Computed values

* Hf3TiIn (Cmcm): DFT-PBEsol unit cell volume 407.0 Å³, number of atoms in the cell 20, volume per atom 20.35 Å³
* Na2PdS2 (Cmc21): r²SCAN+rVV10 conventional cell volume 391.4 Å³, number of formula units Z 4
* TaNb3AsP3 (Cm): DFT (r2SCAN) cell volume V (16 atoms) 260.6 Å³, volume per atom 16.29 Å³
* indium phosphide (P42/mnm): DFT (LDA) volume of the conventional unit cell 207.4 Å³, number of formula units Z 4
* PtIn2 (Fm-3m): WC unit-cell volume (Z = 4) 260.8 Å³
* Hf6P3Se4S2 (C2/m): r²SCAN+D3(BJ) unit cell volume (30 atoms) 637.9 Å³
* ZrTiNi2Ge2 (R3m): r²SCAN+rVV10 unit cell volume (hexagonal axes) 281.8 Å³, number of formula units Z 3
* Sr2ZrTaO6 (P21/c): DFT (r2SCAN) volume of the conventional unit cell 269.6 Å³, number of formula units Z 2, volume per atom 13.48 Å³
* InGa2AsP2 (Cc): GFN1-xTB (tight binding) unit-cell volume 567.4 Å³, number of formula units Z 4
* Cs2KTlCl6 (Fm-3m): r²SCAN+rVV10 cell volume 1324 Å³, number of atoms in the cell 40
* La2NiPd3Sn4 (P-4m2): DFT (r2SCAN) volume of the conventional unit cell 222.6 Å³, number of atoms in the cell 10
* AlB3PAs3 (Pm): AM05 cell volume V (Z = 1) 121.6 Å³
* MgTeO4 (P21/c): hybrid DFT (HSE06) unit-cell volume 133.2 Å³, number of atoms in the cell 12
* Pb3SeTe2 (C2/m): SCAN unit-cell volume (24 atoms) 780.2 Å³
* half-Heusler yttrium platinum bismuthide: PW91 unit cell volume (Z = 4) 307.4 Å³, volume per atom 25.62 Å³
* Sr4HgPb2 (R-3m): SevenNet-l3i5 (machine-learned potential) cell volume V (hexagonal axes, 21 atoms) 813.7 Å³, volume per atom 38.75 Å³
* NiFe2Cl6 (P2/m): r²SCAN+U+rVV10 unit-cell volume (9 atoms) 209.9 Å³
* K2LiSbCl6 (Fm-3m): DFT-PBEsol volume of the conventional unit cell 1068 Å³, number of formula units Z 4, volume per atom 26.71 Å³
* Li8Mn2Pd2O11 (P1): r²SCAN+U unit cell volume 206.1 Å³, number of formula units Z 1, volume per atom 8.960 Å³
* Pt4Au5 (I4/mmm): DFT (r2SCAN) cell volume V 296.5 Å³, number of formula units Z 2
* Sc7C5 (C2/m): DFT (r2SCAN) cell volume V 340.6 Å³, number of formula units Z 2
* AlB3N3As (R3m): r²SCAN+rVV10 unit-cell volume (hexagonal axes) 212.8 Å³, number of formula units Z 3, volume per atom 8.868 Å³
* Ba3SrCu8Te8 (Pm): DFT (r2SCAN) cell volume (20 atoms) 511.2 Å³
* Ca2MgAu2 (Immm): hybrid DFT (HSE06) conventional cell volume 249.7 Å³, number of formula units Z 2
* Ta19Nb4Bi2 (P4/mmm): DFT (r2SCAN) volume of the unit cell 483.8 Å³, number of formula units Z 1
* Fr2PdBr4 (I4/mmm): r²SCAN+rVV10 unit-cell volume 601.0 Å³, number of formula units Z 2
* Sc6Ir3RuTl2 (I4mm): DFT-PBEsol unit cell volume 438.5 Å³, number of formula units Z 2
* B1 potassium bromide: DFT-PBEsol volume of the conventional unit cell 281.8 Å³, number of atoms in the cell 8
* Sr3Zn3Bi2AsH3 (R3): PET-OMAD-S (machine-learned potential) conventional cell volume (hexagonal axes) 739.5 Å³, number of atoms in the cell 36
* AlGaAsP (Pmm2): DFT-PBE unit cell volume 177.5 Å³, number of atoms in the cell 8
* HfZr2CN2 (I4mm): DFT-PBE volume of the unit cell (Z = 2) 147.6 Å³, volume per atom 12.30 Å³
* PbSi8C (R3m): DFT-PBEsol cell volume V (hexagonal axes, 30 atoms) 584.8 Å³